Simulation summary

Crystal	Symmetry	Case	Theory	Remark	Largest on-site spin moment [Bohr magnetons]
tetragonal Cs2MoF5	P4/mmm	+1.5% biaxial strain parallel to (001), zero out-of-plane strain	r²SCANh	not the ground state	2.578